Simulation summary

monoclinic AsS₂Sb₂ (C2/m, No. 12), P substituting for S, Wyckoff position 4i (0.2, 0, 0.74), at the chemical potential limit that most favours the defect
functional: r²SCAN+rVV10 with HSE06 band edges
formation energy with Fermi level in mid gap: 0.34 eV

monoclinic CrMg₃N₆Ti₂ (P2/c, No. 13), double counting: fixed, bands: r2scan, kelvin: 600
functional: r²SCAN+DMFT at 600 K with a fixed double counting
magnetic ions' share of the states at the poorer edge of the gap by DMFT, taken as 0 if there is no gap or a wide band sets it: 0.00 %

tetragonal Cr₂InTi (P4mm, No. 99)
functional: r²SCAN
energy of formation: -0.11 eV per atom

C5H5NICl (P-1)
functional: r²SCAN+rVV10
energy above hull: 252 meV/atom
cohesive energy: 4.54 eV/atom
density: 2.28 g/cm³
formation energy with spin-orbit coupling: -0.096 eV/atom

hexagonal germanium oxide, Si–vacancy defect pair (Si(Ge)–V(Ge))
functional: r²SCAN
remark: Si_Ge–v_Ge(0) has rearranged away from the named sites; the host may rearrange around Si_Ge–v_Ge(0); Si_Ge–v_Ge can rearrange into a lower defect; v_Ge can rearrange into a lower defect
binding energy (positive if they attract) (Si_Ge(0) + v_Ge(0) → Si_Ge–v_Ge(0)): 0.35 eV

triclinic Nb₂S₅Se₃W₂ (P1, No. 1)
functional: HSE
density of states within about 0.4 eV of the Fermi level: 0.284 states/eV per atom

Na interstitial at the abrupt Si(110)/SiO₂ interface, 1.59 x 10^14 cm^-2
functional: r²SCAN
remark: energies inside the insulator are largely the cost of charging the slab; a lone dopant may differ; an idealized interface; this method failed its lab check
energy relative to the main interface site (as an interstitial, in the interior of Si): 2.55 eV
energy relative to the main interface site (as an interstitial, in the interface): 0.00 eV
energy relative to the main interface site (in place of O, in the interface): -0.04 eV
energy relative to the main interface site (as an interstitial, in the interior of SiO2): 1.05 eV

monoclinic sodium orthothioborate (C2/c, No. 15)
functional: HSE
calculated band gap: 3.64 eV

NbVW (I4mm)
functional: GGA-PBEsol
lowest optical phonon at the zone centre (negative if imaginary): 180.7 cm⁻¹

P4/mmm MnPt(101)/P4₂/mnm MoO₂(100) interface
functional: r²SCAN+rVV10
work of separation: 1.39 J/m²
shortest distance across: 1.96 Å
contact potential: -1.29 eV

orthorhombic EuF₆K₂ (Immm, No. 71)
functional: r²SCAN
mean electron mass: 20.00 electron masses

triclinic Cu₂O₆PbTe (P1, No. 1)
functional: r²SCAN
nearest neighbours (Cu–O): 1.90 Å
nearest neighbours (Te–O): 1.91 Å
nearest neighbours (Pb–O): 2.33 Å

Ag2BiInS4 (Pmn21)
functional: r²SCAN+rVV10
gap slope with pressure: -109 meV/GPa
calculated gap slope with log volume: 3.56 eV
calculated least direct gap slope with log volume: 2.52 eV
hydrostatic bulk modulus: 32.8 GPa

ZnMoTeO6 (P21212), (013) surface, ending in half a plane of O over half a plane of Te, O (out of ZnO2), half a plane of O, Mo, O, O, half a plane of O, ZnO (out of ZnO2), half a plane of Te, ZnO2, half a plane of O and Mo, from the bulk band edges
functional: HSE
surface ionization energy: 7.60 eV

kotulskite (palladium monotelluride) (P6₃/mmc, No. 194)
functional: r²SCAN
interband ε2 (0.5 eV): 124
interband ε2 (0.75 eV): 55
interband ε2 (1 eV): 34
interband ε2 (1.25 eV): 20
interband ε2 (1.5 eV): 16
interband ε2 (2 eV): 13

CaMn2P2 (I4/mmm)
functional: HSE
calculated band gap: 0.77 eV